DFT results

With r2SCAN with spin–orbit coupling, we obtain for LaAgTeS in R3̄m an undoped electrical conductivity over relaxation time along the a axis at 900 K of 0.00022 ×10¹⁸ per Ω m s and a σ_cc/τ at zero doping and T = 900 K of 5.4e-05 ×10¹⁸ per Ω m s.
With r2SCAN+U, we obtain for a (110)-oriented Bi₂NiO₆ surface in P4₂/mnm (remark: with the H2O split) an adsorption energy of H₂O at a cation site of -1.81 eV and a CO adsorption energy minus H₂O adsorption energy on a metal/metalloid cation of 1.38 eV.
Calculations on Tl₃VSe₄ in I4̄3m with r2SCAN+rVV10 and r2SCAN yield a largest longitudinal piezoelectric stress constant of 0.64 C/m2, a magnitude of the hydrostatic piezoelectric coefficient d_h of 0.0 pC/N, a highest longitudinal piezoelectric coefficient g of 261 mV m/N, a maximum piezoelectric coupling k² for the thickness mode of 6.1 %, a maximum squared thickness-shear coupling factor of 25.1 % and a maximum e_31,f of a clamped film of 0.98 C/m2.
With r2SCAN+rVV10, we obtain for Bi4MnTe7 in C2/m a stiffness matrix element C46 of 0.9 GPa.
Calculations on V₂MoPt in P4/mmm with r²SCAN yield a resistivity × MFP, worst axis of 11.1 ×10⁻¹⁶ Ω m² and a spin polarization P of the electric current of -2 %.
Calculations on a sheet of CaPS3 in R-3 (4 layers) with r2SCAN+D4 yield a cleaving energy of 0.20 J/m².
With r2SCAN+rVV10, we obtain for PuS₂Br₂ in C2/m an average Bader volume of Pu of 18.5 Å³, an average Bader volume of S of 27.6 Å³ and an average Bader volume of Br of 35.5 Å³.
Calculations on LuCuSi in P6₃mc (under biaxial strain of +2% in the (0001) plane) with GGA-PBEsol yield a density of states N(E) averaged over approximately E_F ± 0.2 eV of 0.174 states/eV per atom, an energy relative to the unstrained structure of 8.953 meV/atom and an average in-plane stress (tensile positive) of 4.280 GPa.
With r²SCAN, we obtain for Cu₃Zn₃Te₂O₁₂ in I2₁3 an energy above hull (E_hull) of 26 meV/atom, a cohesion energy of 3.89 eV atom⁻¹, a D_calc of 6.28 g cm⁻³ and a formation energy E_f calculated with spin–orbit coupling (SOC) of -1.142 eV atom⁻¹.
With r²SCAN, we obtain for Zn2Cd2SSe3 in P-421m a calculated bandgap of 1.43 eV.
Calculations on amorphous As38Se62 with r2SCAN+rVV10 (remark: a learned potential made the glass) yield a vibrational specific heat (harmonic, T = 100 K) of 0.226 J g⁻¹ K⁻¹, a vibrational specific heat (harmonic, T = 150 K) of 0.269 J g⁻¹ K⁻¹, a vibrational specific heat (harmonic, T = 200 K) of 0.289 J g⁻¹ K⁻¹, a vibrational specific heat (harmonic, T = 250 K) of 0.300 J g⁻¹ K⁻¹, a vibrational specific heat (harmonic, T = 300 K) of 0.306 J g⁻¹ K⁻¹ and a vibrational specific heat (harmonic, T = 400 K) of 0.313 J g⁻¹ K⁻¹.
Calculations on Hg₂SnSiAs₄ in I4̄ (under biaxial strain of -1% in the (001) plane) with r²SCAN yield a softest optical mode frequency at q = 0 (negative if unstable) of 24.01 cm^-1.